Computed values

We ran r2SCAN+rVV10 on MgO(100) on hexagonal BN(0001) and found that its work of separation W_sep is 0.39 J m-2, its shortest interatomic distance across the interface is 3.00 Å and its potential step due to the interface dipole is 0.13 eV.
When RbIn₂ (Imma) (lattice fixed to that of CsIn₂) is calculated with r2SCAN meta-GGA, the min. optical phonon freq. at Γ (imag. as negative) is 43.10 1/cm.
We ran SevenNet-l3i5 (machine-learned potential) on HfTaF₆ (Fm-3m) and found that its min. optical phonon freq. at Γ (imag. as negative) is 25.41 1/cm.
We ran PET-OMat-S (machine-learned potential) on Nb₂CoIrNi₈ (Pmn2₁) ((2+2) SL) and found that its ΔEf is -0.2 eV atom⁻¹.
We ran r2SCAN meta-GGA on LaIrZn2Al (Imm2) and found that its (ρλ)_max (worst transport axis) is 29.2 ×10⁻¹⁶ Ω m².
We ran r2SCAN meta-GGA on Co₂Rh (C2/m) and found that its bulk modulus K is 211 GPa.
We ran r2SCAN meta-GGA on Li₂CeAgBi₂ (P-3m1) and found that its n-type DOS effective mass is 1.8 m_e, its CB effective density of states at room temperature is 6.1e+19 per cm³, its energy offset of the next same-spin conduction band is 0.00 eV, its mh is 0.61 m_e, its density of states effective mass of holes is 2.8 m_e and its effective DOS Nv (T = 300 K) is 1.2e+20 per cm³.
We ran r2SCAN+rVV10 on Li₂SnF₆ (P-31m) and found that its calculated smallest valence-to-conduction band gap at the same k-point is 6.382 eV.
When Ga₂YB₂N₅ (R3m) is calculated with TM, the hole effective mass (harmonic mean over directions) is 0.586 m_e.
When Ba₂CdF₆ (Immm) is calculated with r2SCAN meta-GGA, the energy above the convex hull is 54 meV/atom, the energy of cohesion is 4.72 eV atom⁻¹ and the density is 5.33 g/cm³.
We ran r2SCAN+rVV10 on CsLaFeS₃ (P2₁/m) and found that its distance between the nearest iron and sulfur atoms is 2.28 Å, its distance between the nearest lanthanum and sulfur atoms is 2.85 Å and its distance between the nearest cesium and sulfur atoms is 3.51 Å.
We ran r2SCAN meta-GGA on Ti4PdCu (Cmmm) and found that its ε″ (interband, 3 eV) is 11 and its ε″ (interband, 5 eV) is 8.0.